Computed values

With DFT-PBEsol, we obtain for Mo₂C (molybdenum hemicarbide) (P3̄1m, trigonal) a conventional cell volume of 109.9 Å³ and a number of formula units Z of 3.
Calculations on Sc₂CdSe₄ (P4̄2m, tetragonal) with DFT-r2SCAN yield a cell volume V of 208.2 Å³ and a number of formula units Z of 1.
With DFT-PBEsol, we obtain for delafossite CuYO₂ (R3̄m, rhombohedral) a unit cell volume (hexagonal axes, 12 atoms) of 180.4 Å³.
Calculations on Cr₃CuO₈ (C2/m, monoclinic) with r2SCAN+U yield a volume of the conventional unit cell of 281.5 Å³ and a number of atoms in the cell of 24.
Calculations on Bi₄Pb₃Pd₃ (I422, tetragonal) with r2SCAN+rVV10 yield a volume of the conventional unit cell of 1971 Å³ and a number of atoms in the cell of 80.
With optPBE-vdW, we obtain for Hf2Zr2Ta3NbSn4 (C2) a unit cell volume of 512.8 Å³ and a number of formula units Z of 2.
Calculations on MnLaGe (P4/nmm, tetragonal) with TM yield a conventional cell volume (6 atoms) of 124.0 Å³ and a volume per atom of 20.67 Å³.
With DFT-PBEsol, we obtain for InAl2P2As (I-4m2) a unit cell volume (Z = 2) of 273.7 Å³ and a volume per atom of 22.81 Å³.
With vdW-DF3-opt2, we obtain for orthorhombic LaScO3 (Pnma) a unit-cell volume (Z = 4) of 264.6 Å³.
With WC, we obtain for fluorite-type LuH2 (Fm-3m) a unit cell volume of 121.8 Å³ and a number of formula units Z of 4.
Calculations on Ga₅CoTb (P4/mmm, tetragonal) with DFT-r2SCAN yield a unit cell volume (7 atoms) of 118.5 Å³ and a volume per atom of 16.93 Å³.
With SevenNet-0 (machine-learned potential), we obtain for Cu2MgSiO4 (P-3m1) a volume of the conventional unit cell of 87.11 Å³, a number of atoms in the cell of 8 and a volume per atom of 10.89 Å³.
With DFT (LDA), we obtain for WMo₂H₃ (Cmcm, orthorhombic) a unit cell volume (24 atoms) of 204.7 Å³.
With SevenNet-l3i5 (machine-learned potential), we obtain for monoclinic InVO4 (C2/m) a volume of the conventional unit cell of 695.8 Å³ and a number of formula units Z of 8.
Calculations on K3NaBa2Sn2O8 (P1) with PBE+D3(BJ) yield a cell volume V of 273.2 Å³, a number of formula units Z of 1 and a volume per atom of 17.07 Å³.
With DFT-r2SCAN, we obtain for TlNbO3 (R-3) a cell volume V (hexagonal axes) of 527.1 Å³, a number of atoms in the cell of 30 and a volume per atom of 17.57 Å³.